{"compound": "Lu2O6W", "space_group": "P212121", "system": "Mn substitutional on W", "method": "HSE06", "remark": "further charges may be stable", "trap level Et − Ev (+1/0) [eV]": 0.45, "trap depth Ec − Et (+1/0) [eV]": 4.51, "trap level Et − Ev (0/-1) [eV]": 1.02, "trap depth Ec − Et (0/-1) [eV]": 3.95, "trap level Et − Ev (-1/-2) [eV]": 1.87, "trap depth Ec − Et (-1/-2) [eV]": 3.10}
{"compound": "Cu2In3Sr2", "space_group": "C2/m", "method": "r2SCAN", "interband ε2 at 3 eV": 10, "interband ε2 at 5 eV": 4.3}
{"compound": "CdHgMg2Te4", "space_group": "I-4", "method": "TASK", "electron band mass [mₑ]": 0.25}
{"compound": "Bi2CuKS4", "space_group": "Cmc21", "system": "Fe substitutional on Cu", "method": "r2SCAN with HSE06 band edges", "remark": "further charges may be stable", "zero-phonon line for hole capture in charge state +1 [eV]": 0.87, "reorganization energy for hole capture by the q = +1 defect [eV]": 0.36, "average phonon energy for hole capture in charge state +1 [meV]": 25, "HR factor S, lower limit (h⁺ capture, charge state +1)": 14.8, "ΔEb (classical, nonradiative hole capture, q = +1) [eV]": 0.17, "Eem (radiative h⁺ capture, initial charge +1) [eV]": 0.51}